tetragonal bismuth [I4/mmm] by r²SCAN+rVV10 -> Re(ε) at 633 nm -17, imaginary part of the relative permittivity at 633 nm 9.2
orthorhombic SrPt₂In₃ [Cmcm] by r²SCAN -> Re(ε) at 633 nm 0.06, imaginary part of the relative permittivity at 633 nm 20
rhombohedral Sc₄Ru₃Ag [R3̄m] by r²SCAN -> Re(ε) at 633 nm -0.53, imaginary part of the relative permittivity at 633 nm 13
In5Ga4Bi2 [C2/m] by r²SCAN -> Re(ε) at 633 nm -20, imaginary part of the relative permittivity at 633 nm 30
orthorhombic Ba₄Cu₃In [Pmm2] by r²SCAN -> Re(ε) at 633 nm -5.3, imaginary part of the relative permittivity at 633 nm 12
Ca2Au2In [P4/mbm] by r²SCAN -> Re(ε) at 633 nm -7.9, imaginary part of the relative permittivity at 633 nm 14
Sc4Pd2Pt [R-3m] by r²SCAN -> Re(ε) at 633 nm -4.7, imaginary part of the relative permittivity at 633 nm 12
tetragonal CaYGa₂ [P4/mmm] by r²SCAN -> Re(ε) at 633 nm 2.3, imaginary part of the relative permittivity at 633 nm 29
orthorhombic MgZrIn [Amm2] by r²SCAN -> Re(ε) at 633 nm 3.8, imaginary part of the relative permittivity at 633 nm 17
monoclinic ScPtP [P2₁/m] by r²SCAN -> Re(ε) at 633 nm 16, imaginary part of the relative permittivity at 633 nm 18
Ba3Pd2Ag [R-3c] by r²SCAN -> Re(ε) at 633 nm -1.3, imaginary part of the relative permittivity at 633 nm 8.2
orthorhombic HfPt₅ [Cmmm] by r²SCAN -> Re(ε) at 633 nm 5.8, imaginary part of the relative permittivity at 633 nm 25